DFT results

Within r2SCAN + SOC, n-type carriers in PdCs2As2 [Cmcm, no. 63] (remark: The undoped crystal's own electrons and holes change the coefficient by 10 μV/K or more up to 10¹⁹ per cm³ at 900 K, and the second set's often at heavier doping and lower temperature too. Those values hang on the gap, and on giving electrons and holes the same relaxation time. r2SCAN usually makes a gap too narrow. HSE06 gives these bands a gap of 1.40 eV) is found to have a (PF/τ)_max (300 K) of 16 ×10¹⁰ W/(m K² s), a (PF/τ)_max (600 K) of 33 ×10¹⁰ W/(m K² s) and a (PF/τ)_max (900 K) of 45 ×10¹⁰ W/(m K² s).
Within phonons alone in r2SCAN, at 300 K, In4NbS2 [P-3m1, no. 164] (spin-orbit: if heavy) is found to have a phonon-limited electrical resistivity at room temperature (r2SCAN, including any spin-orbit correction) of 43.35 uOhm cm and an electron MFP at room temperature (r²SCAN, incl. SOC correction if any) of 4.1 nm.
IrTe2/AlGaAs2 (001) was studied in r2SCAN with HSE06 band edges (remark: this method failed its lab check), where its barrier height Φ_Bn equals 1.05 eV and its barrier height Φ_Bp equals 0.69 eV.
In5NiY [P4/mmm, no. 123] was studied in r²SCAN, where its bandwidth of hyperbolic dispersion equals 0.00 eV and its average imaginary part of the interband relative permittivity (800–2500 nm) equals 33.
Sr2Zn3In4Sn [P-4m2] was studied in r²SCAN, where its interband imaginary permittivity ε″ at 0.5 eV equals 49, its interband imaginary permittivity ε″ at 0.75 eV equals 29, its interband imaginary permittivity ε″ at 1 eV equals 20, its interband imaginary permittivity ε″ at 1.25 eV equals 20, its interband imaginary permittivity ε″ at 1.5 eV equals 28 and its interband imaginary permittivity ε″ at 2 eV equals 25.
Within r²SCAN, BaNb(PO4)2 [C2/m] is found to have a hole effective mass along the b axis of 5.4 m0.
Within r²SCAN, ZrTaAs [Pnma] is found to have an elastic tensor component C11 of 283 GPa, an elastic tensor component C12 of 148 GPa, an elastic tensor component C13 of 90.4 GPa, an elastic tensor component C22 of 251 GPa, an elastic tensor component C23 of 119 GPa and an elastic tensor component C33 of 318 GPa.
Within LDA, MoV3Ti2 [R-3m, no. 166] is found to have a volume per atom of 14.5 Å^3/atom.